DFT results

When monoclinic ThSe$_{2}$O$_{7}$ (space group No. 14) is calculated with r2SCAN, the energy above hull (E$_{hull}$) is 0.0 meV per atom, the cohesive energy per atom is 4.90 eV per atom, the mass per unit volume is 5.57 g cm⁻³ and the energy of formation including the spin-orbit interaction is -1.811 eV per atom.
When tetragonal Ni$_{2}$TaGe$_{3}$ (space group No. 123) is calculated with r2SCAN, the electronic DOS in a window of about ±0.4 eV centered on the Fermi energy is 0.504 states/eV per atom and the maximum zone-centre phonon frequency ω$_{max}$ of the modelled cell is 231.3 1/cm.
When ZrCoNiSn (space group F-43m) is calculated with r2SCAN, the electronic DOS at the Fermi energy is 0.41 per eV per atom.
When cubic KPCl$_{6}$ (space group No. 216) is calculated with r²SCAN+rVV10, the volume per atom is 26.4 A^3/atom.
We ran HISS on rhombohedral PbTi$_{8}$O$_{9}$ (space group No. 160) (intermediate defect pair) and found that its electronic DOS in a window of about ±0.4 eV centered on the Fermi energy is 0.176 states/eV per atom.
When orthorhombic MnTi$_{3}$B$_{4}$ (space group No. 47) is calculated with r2SCAN, the formation energy per atom is -0.87 eV per atom.
When cubic RuMoVNb (space group No. 216) is calculated with r2SCAN, the L* is 83, the a* value is 1, the b* value is -2 and the CIELAB chroma C* is 2.
When orthorhombic NbScSb (space group No. 62) is calculated with r2SCAN, the per-atom electron population of the occupied Sc(3d) states is 1.9, the mean energy of the filled scandium 3d states measured from the Fermi level is -1.64 eV, the per-atom electron population of the occupied Nb(4d) states is 4.5, the mean energy of the filled niobium 4d states measured from the Fermi level is -1.78 eV, the per-atom electron population of the occupied Sb(5s) states is 1.4 and the mean energy of the filled antimony 5s states measured from the Fermi level is -10.23 eV.
When arsenic replacing niobium in ferroelectric NbLiO$_{3}$ is calculated with HSE06, the E(+4/0) - E$_{VBM}$ is 1.34 eV, the E$_{CBM}$ - E(+4/0) is 3.79 eV, the E(0/-2) - E$_{VBM}$ is 3.70 eV and the E$_{CBM}$ - E(0/-2) is 1.42 eV.
We ran r2SCAN on Ag3RhHfO5 (space group Pc) and found that its volume per atom is 14.0 A^3/atom.
When rhombohedral Bi$_{3}$Mg$_{3}$Ca (space group No. 148) is calculated with r²SCAN+rVV10, the interband part of Im ε(ω) at a photon energy of 0.5 eV is 14, the interband part of Im ε(ω) at a photon energy of 0.75 eV is 11, the interband part of Im ε(ω) at a photon energy of 1 eV is 8.8, the interband part of Im ε(ω) at a photon energy of 1.25 eV is 6.5, the interband part of Im ε(ω) at a photon energy of 1.5 eV is 3.9 and the interband part of Im ε(ω) at a photon energy of 2 eV is 1.0.
When tetragonal Pt$_{4}$Pd$_{3}$Co (space group No. 139) is calculated with r2SCAN, the magnetization M is 0.60 μB per atom.
When orthorhombic In$_{2}$TlF$_{7}$ (space group No. 65) is calculated with r2SCAN, the calculated E$_{gap}$ is 4.36 eV.
We ran r2SCAN on monoclinic Cu$_{2}$Mg$_{3}$P$_{3}$O$_{12}$ (space group No. 15) and found that its magnetization M is 0.00 μB per atom.
When a neutral oxygen vacancy in monoclinic Ba$_{5}$Ta$_{2}$O$_{11}$ (space group No. 15) (Wyckoff site 8f, x = 0.11, y = 0.46, z = 0.5, O-rich chemical potential) is calculated with r2SCAN, the formation energy of the unrelaxed defect is 1.37 eV and the change in total magnetic moment is 0.0 Bohr magnetons.
When tetragonal Ni$_{5}$SiB (space group No. 123) is calculated with r2SCAN (remark: the magnetic order is undecided), the largest site-resolved magnetic moment is 0.10 Bohr magnetons, the μ_0M_s is 0.07 T, the magnitude of the spin polarization at the Fermi level is 40 % and the energy by which FM order is favored over the best competing order is 1 meV per magnetic atom.
When orthorhombic Cu$_{4}$Sc$_{2}$YGe$_{2}$Si$_{2}$ (space group No. 71) is calculated with r2SCAN, the interband part of Im ε(ω) at a photon energy of 0.5 eV is 35, the interband part of Im ε(ω) at a photon energy of 0.75 eV is 21, the interband part of Im ε(ω) at a photon energy of 1 eV is 16, the interband part of Im ε(ω) at a photon energy of 1.25 eV is 16, the interband part of Im ε(ω) at a photon energy of 1.5 eV is 16 and the interband part of Im ε(ω) at a photon energy of 2 eV is 21.
When the XPS O 1s signal of orthorhombic Ca$_{3}$SiO (space group No. 74) is calculated with HSE06, the binding energy relative to the valence band maximum is 529.66 eV.
We ran r²SCAN+rVV10 on P63/mmc Cr2AlC(10-10) on R-3m RbTmO2(10-14) and found that its d$_{min}$ (film–substrate) is 1.80 Å and its interface dipole (ID) is 3.09 eV.
We ran HSE12s on monoclinic Au$_{4}$HfSc (space group No. 12) and found that its electronic DOS in a window of about ±0.2 eV centered on the Fermi energy is 0.116 states/eV per atom.
We ran r²SCAN + spin-orbit coupling on p-type conduction in tetragonal Cr$_{2}$BiAgO$_{8}$ (space group No. 82) (remark: The undoped crystal's own electrons and holes change the coefficient by 10 μV/K or more up to 10¹⁹ per cm³ at 900 K, and the second set's often at heavier doping and lower temperature too. Those values hang on the gap, and on giving electrons and holes the same relaxation time. r2SCAN usually makes a gap too narrow. HSE06 gives these bands a gap of 2.28 eV; The holes are so heavy that they may hop rather than move in bands, which the calculation assumes) and found that its thermoelectric power at room temperature and a carrier density of 1e+18 cm⁻³ is 763 μV K⁻¹, its thermoelectric power at room temperature and a carrier density of 1e+19 cm⁻³ is 565 μV K⁻¹, its thermoelectric power at room temperature and a carrier density of 1e+20 cm⁻³ is 367 μV K⁻¹ and its thermoelectric power at room temperature and a carrier density of 1e+21 cm⁻³ is 175 μV K⁻¹.
When A15 AuNb$_{3}$ is calculated with r2SCAN, the magnetization M is 0.17 μB per atom.
When orthorhombic AlGaN$_{2}$(100) [wurtzite (11-20)] on top of cubic ZnSe(110) is calculated with r²SCAN+rVV10, the separation work is 0.84 J/m^2, the d$_{min}$ (film–substrate) is 2.01 Å and the interface dipole (ID) is -0.19 eV.
When orthorhombic AlInBa$_{2}$Se$_{5}$ (space group No. 36) is calculated with HSE06, the calculated E$_{gap}$ is 2.05 eV.